DFT results

* BaAg₄Te₃ (space group P4/mmm, no. 123): r²SCAN+rVV10 bulk modulus divided by modulus of rigidity 3.67, speed of longitudinal sound waves 3.04 km s⁻¹, vt 1.36 km s⁻¹, average speed of sound 1.53 km s⁻¹, Debye temp. 152 K, minimum lattice contribution to the thermal conductivity 0.36 W/m·K
* Ni₂ZrGa (space group P6₃/mmc, no. 194): DFT-r2SCAN Ga 4p electron count per atom (filled states) 2.6, gallium 4p band centre (filled states only, Fermi level at zero) -3.09 eV
* Ba5Au2O8 (space group I4/mmm): DFT-r2SCAN max. phonon frequency 579 cm^-1, highest zone-center longitudinal optical phonon frequency 571 cm^-1, mean vibrational frequency 241 cm^-1, Debye characteristic temperature from the first moment of the phonon spectrum 462 K, maximum phonon gap 26 cm^-1, ZPVE 44.8 meV atom⁻¹
* SnOF₂ (space group Immm, no. 71): DFT-HSE06 theoretical band gap Eg 4.31 eV